{"formula": "rhombohedral Ag3GaKO12Ta3", "sg": "#166", "xc": "r²SCAN", "unit cell volume (hexagonal axes) [Å³]": 825.0, "number of atoms in the cell": 60, "volume per atom [Å³]": 13.75}
{"formula": "tetragonal AuAs3 (gold arsenide)", "sg": "#122", "xc": "r2SCAN+rVV10", "unit cell volume (Z = 4) [Å³]": 384.5}
{"formula": "cubic intermetallic TaPdCuIn", "sg": "#216", "xc": "vdW-DF-cx", "unit cell volume [Å³]": 256.9, "number of formula units Z": 4}
{"formula": "WVSiGe3", "sg": "C2", "xc": "PET-OMat-S (machine-learned potential)", "unit cell volume (Z = 2) [Å³]": 177.0}
{"formula": "BeZn4S2Se3", "sg": "R3m", "xc": "r²SCAN", "unit cell volume (hexagonal axes) [Å³]": 612.9, "number of formula units Z": 3}
{"formula": "HgZnSe2", "sg": "R3m", "xc": "r²SCAN", "unit cell volume (hexagonal axes, 24 atoms) [Å³]": 623.9}
{"formula": "Al2NP", "sg": "P3m1", "xc": "PET-OMAD-S (machine-learned potential)", "unit cell volume [Å³]": 59.88, "number of formula units Z": 1, "volume per atom [Å³]": 14.97}
{"formula": "tetragonal YCu2Ge2 (yttrium copper germanide)", "sg": "#139", "xc": "r²SCAN", "unit cell volume (Z = 2) [Å³]": 166.9}
{"formula": "trigonal AgCl6RbTe", "sg": "#149", "xc": "r2SCAN+rVV10", "unit cell volume [Å³]": 285.1, "number of formula units Z": 1}
{"formula": "Cs2Li2Br3Cl", "sg": "P4mm", "xc": "GGA-PBEsol", "unit cell volume (8 atoms) [Å³]": 249.4, "volume per atom [Å³]": 31.18}
{"formula": "LaRu2SiP", "sg": "I4mm", "xc": "PET-OMat-S (machine-learned potential)", "unit cell volume (10 atoms) [Å³]": 175.3, "volume per atom [Å³]": 17.53}
{"formula": "monoclinic Cu2S3Si", "xc": "r2SCAN-L", "unit cell volume (Z = 4) [Å³]": 420.8}
{"formula": "orthorhombic GeO8SiSn2", "sg": "#44", "xc": "SevenNet-l3i5+D3(BJ) (machine-learned potential)", "unit cell volume [Å³]": 253.4, "number of formula units Z": 2}
{"formula": "cubic intermetallic Hf3Sn", "sg": "#221", "xc": "GGA-PBEsol", "unit cell volume [Å³]": 83.91, "number of atoms in the cell": 4, "volume per atom [Å³]": 20.98}
{"formula": "Si2SnGe", "sg": "Cc", "xc": "GGA-PBEsol", "unit cell volume [Å³]": 380.9, "number of formula units Z": 4}
{"formula": "Hf2VGe2", "sg": "P4/mbm", "xc": "r²SCAN", "unit cell volume [Å³]": 171.6, "number of atoms in the cell": 10}
{"formula": "Na2CeNdSe4", "sg": "P2/m", "xc": "r2SCAN+rVV10", "unit cell volume [Å³]": 217.0, "number of atoms in the cell": 8, "volume per atom [Å³]": 27.13}
{"formula": "orthorhombic Sc2Te3 (scandium telluride)", "sg": "#70", "xc": "GGA-PBEsol", "unit cell volume [Å³]": 2286, "number of formula units Z": 16, "volume per atom [Å³]": 28.57}
{"formula": "monoclinic GeSi6Sn", "sg": "#8", "xc": "r2SCAN0", "unit cell volume [Å³]": 348.0, "number of formula units Z": 2}
{"formula": "cubic AsBr6CuFr2", "sg": "#225", "xc": "r2SCAN+rVV10", "unit cell volume [Å³]": 1215, "number of formula units Z": 4, "volume per atom [Å³]": 30.37}
{"formula": "triclinic LiAg2NiO3 (lithium silver nickel oxide)", "sg": "#1", "xc": "PBE+U", "unit cell volume [Å³]": 375.5, "number of atoms in the cell": 28}
{"formula": "tetragonal CaRu2Sb2 (calcium ruthenium antimonide)", "sg": "#139", "xc": "GGA-PBEsol", "unit cell volume [Å³]": 212.7, "number of atoms in the cell": 10}
{"formula": "ε-NTa", "sg": "#189", "xc": "GGA-PBEsol", "unit cell volume [Å³]": 67.28, "number of atoms in the cell": 6, "volume per atom [Å³]": 11.21}
{"formula": "hexagonal ClCs2PZr", "sg": "#187", "xc": "LDA", "unit cell volume [Å³]": 184.7, "number of atoms in the cell": 5}